Crystal; Space group; Theory; Result
KNa2P3O9; P-1, no. 2; DFT (r2SCAN); "K-projected mean phonon frequency 119 cm^-1; Na-projected mean phonon frequency 172 cm^-1; P-projected mean phonon frequency 627 cm^-1; O-projected mean phonon frequency 517 cm^-1"
BaLa2IrO6(O2); P2/m, no. 10; DFT (r2SCAN); "Ba-projected mean phonon frequency 98 cm^-1; La-projected mean phonon frequency 131 cm^-1; Ir-projected mean phonon frequency 195 cm^-1; O-projected mean phonon frequency 396 cm^-1"
Sr2Cu(BO3)2; P21/c; DFT (r2SCAN); "Sr-projected mean phonon frequency 139 cm^-1; Cu-projected mean phonon frequency 223 cm^-1; B-projected mean phonon frequency 888 cm^-1; O-projected mean phonon frequency 476 cm^-1"
orthorhombic barium digermanide; -; DFT (r2SCAN); "Ba-projected mean phonon frequency 75 cm^-1; Ge-projected mean phonon frequency 139 cm^-1"
Cd5SeS4; R3m; r²SCAN+rVV10; "Cd-projected mean phonon frequency 99 cm^-1; Se-projected mean phonon frequency 154 cm^-1; S-projected mean phonon frequency 248 cm^-1"
Ca2CrN3; P-1, no. 2; DFT (r2SCAN); "Ca-projected mean phonon frequency 206 cm^-1; Cr-projected mean phonon frequency 397 cm^-1; N-projected mean phonon frequency 480 cm^-1"
Hf4Co7Ge6; Im-3m, no. 229; DFT (r2SCAN); "Hf-projected mean phonon frequency 117 cm^-1; Co-projected mean phonon frequency 212 cm^-1; Ge-projected mean phonon frequency 208 cm^-1"
Ca2NiN2; I4/mmm, no. 139; DFT (r2SCAN); "Ca-projected mean phonon frequency 213 cm^-1; Ni-projected mean phonon frequency 217 cm^-1; N-projected mean phonon frequency 443 cm^-1"